DFT results

1. GaAs0.9375Sb0.0625–AlAs heterointerface, (001) orientation, at the in-plane lattice constant of GaAs: HSE06 + SOC conduction band offset of the second layer with respect to the first layer 0.137 eV, valence band offset of the first layer with respect to the second layer 0.701 eV, computed band gap of the first layer 1.133 eV, computed band gap of the second layer 1.971 eV
2. PbYb2AlF9 (space group P-1, No. 2): r²SCAN V_zz(Pb) -143 ×10²¹ V/m², EFG asymmetry parameter η at the Pb site 0.03, V_zz(Al) 0.46 ×10²¹ V/m², EFG asymmetry parameter η at the Al site 0.22, magnitude of e²qQ/h at the Al site 1.63 MHz, highest NQR transition frequency for Al 0.485 MHz
3. BaSi2O2N2 (space group Pbcn, No. 60), N vacancy defect (VN): DD-RSH-CAM (0/-) defect level above the top of the valence band 4.91 eV, (0/-) defect level below the bottom of the conduction band 0.88 eV
4. Pt7Cu (space group Fm-3m, No. 225), +3% biaxial (001) strain at constant perpendicular cell length: HSE06 electronic density of states near the Fermi level (within about 0.2 eV) 0.725 states/eV per atom